Au$_3$Cu$_4$YO$_{12}$ in Im$\bar{3}$ | DFT-r2SCAN | volume of the unit cell (Z = 2): 412.8 Å³
GaAlPSb in R3m | DFT (LDA) | cell volume V (hexagonal axes): 286.6 Å³ | number of atoms in the cell: 12 | volume per atom: 23.88 Å³
tetragonal YC2 in I4/mmm | rev-vdW-DF2 | unit-cell volume (Z = 2): 82.44 Å³
Pt$_6$TaMg in P4/mmm | DFT-HSE06 | unit-cell volume: 122.2 Å³ | number of atoms in the cell: 8
melilite-type MgCa$_2$Si$_2$O$_7$ | r²SCAN+rVV10 | volume of the unit cell: 301.7 Å³ | number of formula units Z: 2
Li3PoF in Pm-3m | r²SCAN+rVV10 | volume of the unit cell: 77.80 Å³ | number of formula units Z: 1
LaLiO$_2$ in P2$_1$/c | DFT-r2SCAN | cell volume (16 atoms): 209.4 Å³
NaCl-type GdN | vdW-DF2 | cell volume (Z = 4): 131.8 Å³
AlYScN$_3$ in P3m1 | PET-MAD-S 1.6 (machine-learned potential) | unit-cell volume (Z = 1): 68.18 Å³ | volume per atom: 11.36 Å³
CoLiF$_4$ in P2$_1$/c | DFT-PBE | unit-cell volume (12 atoms): 134.0 Å³
HfNbO4 (hafnium niobium oxide) in P21, #4 | DFT-PBE | unit cell volume (Z = 2): 136.2 Å³ | volume per atom: 11.35 Å³
BaPo in Fm-3m | DFT-r2SCAN | unit cell volume (Z = 4): 373.4 Å³
CrCa$_6$SO$_7$ in F$\bar{4}$3m | DFT-r2SCAN | unit cell volume (60 atoms): 908.4 Å³
CuBiS$_2$ in P2$_1$/m | HSE06+D3 | unit cell volume (8 atoms): 166.8 Å³ | volume per atom: 20.85 Å³
Cu$_2$CoLa$_6$Ba$_3$ in P$\bar{3}$1m | DFT-r2SCAN | unit cell volume: 468.3 Å³ | number of formula units Z: 1
2H-SiC in P63mc | DFT (LDA) | volume of the conventional unit cell (4 atoms): 40.83 Å³ | volume per atom: 10.21 Å³